Computed values

At the r2SCAN+rVV10 level, Ag3Sb4Te8 [P2/m] shows a maximum local magnetic moment of 0.15 μ_B, a magnetization of 0.00 T and a magnitude of the spin polarization at the Fermi level of 31 %.